r²SCAN gives CuYOTe [P4/nmm, #129] a me* in the ab plane of 1.4 m_0 and an electron effective mass along the c axis of 0.79 m_0. r²SCAN gives barium indium oxide (Ba2In2O5) [Pmm2, #25] a me*[010] of 0.25 m_0, a me* along a of 0.25 m_0 and an electron effective mass along the c axis of 0.30 m_0.